First-principles data

formula & symmetry & method & result \\
\hline
InAu$_2$Ca & Fm$\bar{3}$m, no. 225 & r2SCAN & hull distance 38 meV per atom; E$_{coh}$ 3.47 eV atom⁻¹; DOS(E$_F$) 0.36 per eV per atom; γ$_{band}$ 3.40 mJ/(mol K²); D$_{calc}$ 10.7 g cm⁻³; ΔE$_f$ with SOC -0.631 eV atom⁻¹ \\
DyMn2 & Cmcm & r2SCAN & hull distance 12 meV per atom; DOS(E$_F$) 0.80 per eV per atom; γ$_{band}$ 5.67 mJ/(mol K²); D$_{calc}$ 7.77 g cm⁻³; net magnetisation without the 4f contribution 0.03 μB per formula unit \\